Simulation summary

hexagonal magnesium boron nitride, +1.5% equibiaxial strain in (0001), other strain components zero; r2SCAN+rVV10; energy relative to the unstrained structure 4.069 meV per atom; half-trace of the in-plane stress tensor (compression negative) 3.666 GPa
beta1-Cu<sub>3</sub>Al, -1.5% strain applied along the [111] axis; PET-OMat-S (machine-learned potential); energy relative to the unstrained structure 2.307 meV per atom; stress along the uniaxial loading direction (positive for tension) -4.050 GPa
wurtzite boron phosphide, +0.8% strain applied along the [0001] axis; DFT (r2SCAN); energy relative to the unstrained structure 1.037 meV per atom; stress along the uniaxial loading direction (positive for tension) 3.739 GPa
BaMg<sub>2</sub>Cu<sub>2</sub> in I4/mmm, +1.5% strain applied along the [001] axis; DFT (PBEsol) (remark: doubtful); energy relative to the unstrained structure 0.485 meV per atom
8H-silicon carbide in P6<sub>3</sub>mc, -1.5% strain applied along the [1-100] axis; DFT (PBEsol); energy relative to the unstrained structure 3.394 meV per atom; stress along the uniaxial loading direction (positive for tension) -7.026 GPa
Te<sub>2</sub>Se in R3m, (0001)-plane biaxial strain: -1.2%; PET-OMat-S+D3(BJ) (machine-learned potential); energy relative to the unstrained structure 2.210 meV per atom; half-trace of the in-plane stress tensor (compression negative) -0.982 GPa
Heusler ScPd<sub>2</sub>Sn, +3% [001] uniaxial strain, lateral dimensions fixed; CHGNet 0.3.0 (machine-learned potential); energy relative to the unstrained structure 5.551 meV per atom; stress along the uniaxial loading direction (positive for tension) 3.114 GPa
Ru<sub>7</sub>Pt in Fmm2, +2% [010] uniaxial strain, lateral dimensions fixed; GFN1-xTB (tight binding); energy relative to the unstrained structure 6.948 meV per atom; stress along the uniaxial loading direction (positive for tension) 6.322 GPa
CsTlCu2Br3Cl in P1, +1.2% biaxial strain in the (001) plane; DFT (r2SCAN); energy relative to the unstrained structure 0.473 meV per atom; half-trace of the in-plane stress tensor (compression negative) 0.176 GPa
AgZnAsO4 in I-4, +1.5% biaxial strain in the (001) plane; DFT (r2SCAN); energy relative to the unstrained structure 1.061 meV per atom; half-trace of the in-plane stress tensor (compression negative) 0.755 GPa
Cs<sub>2</sub>PbTe<sub>2</sub> in Ibam, (001)-plane biaxial strain: -1.2%; PET-MAD-S 1.6 (machine-learned potential); energy relative to the unstrained structure 1.377 meV per atom; half-trace of the in-plane stress tensor (compression negative) -0.361 GPa
BaMgAsBr in P4/nmm, (110)-plane biaxial strain: +2%; DFT (PBEsol); energy relative to the unstrained structure 4.853 meV per atom; half-trace of the in-plane stress tensor (compression negative) 1.325 GPa